Zr2SeS2 in #70 was studied in r²SCAN, where its conventional cell volume (80 atoms) equals 1721 Å³.

Within r²SCAN, Fe3Cu in #221 is found to have a volume of the unit cell of 47.48 Å³ and a number of atoms in the cell of 4.

Within r²SCAN+rVV10, Sc4Bi2SbSe in P2/m is found to have a unit-cell volume (8 atoms) of 197.4 Å³.

Within r²SCAN, TiMo2As2S2 in #194 is found to have a unit cell volume of 247.7 Å³ and a number of formula units Z of 2.

Within EAM (force field), TaW in #10 is found to have a volume of the unit cell (Z = 4) of 134.6 Å³ and a volume per atom of 16.82 Å³.

Within r²SCAN+U, KFe11O17 in P63/mmc is found to have a cell volume of 729.1 Å³ and a number of formula units Z of 2.

Within LDA, cubic RbCaBr3 is found to have a volume of the unit cell (Z = 1) of 167.6 Å³.

CsHg2Se3 in #5 was studied in r²SCAN+rVV10, where its cell volume V (24 atoms) equals 789.6 Å³.

Within PBE, Na4MgTe2Cl2 in #139 is found to have a volume of the unit cell (18 atoms) of 475.3 Å³ and a volume per atom of 26.41 Å³.

Within PBEsol, Au3Zn in #221 is found to have a volume of the conventional unit cell (Z = 1) of 65.04 Å³.

L12 ZrPt3 was studied in BEEF-vdW, where its unit-cell volume equals 67.13 Å³ and its number of formula units Z equals 1.

Within LDA, BaAl2TiO6 in #155 is found to have a unit cell volume (hexagonal axes, Z = 3) of 309.6 Å³.

Within r²SCAN, cubic HgTe in #216 is found to have a volume of the unit cell of 283.4 Å³, a number of atoms in the cell of 8 and a volume per atom of 35.42 Å³.

Within revPBE+D3, orthorhombic SmCrO3 is found to have a unit cell volume of 225.8 Å³, a number of atoms in the cell of 20 and a volume per atom of 11.29 Å³.

Within r²SCAN+rVV10, zinc-blende AlP in F-43m is found to have a volume of the unit cell (8 atoms) of 163.1 Å³.

SrHg in #221 was studied in PBE, where its unit cell volume (2 atoms) equals 64.91 Å³ and its volume per atom equals 32.45 Å³.